Simulation summary

Formula  Space group  Functional  Calculated E$_g$^dir [eV]
orthorhombic Zn$_2$CrO$_4$  Imma, orthorhombic  HSE06  1.29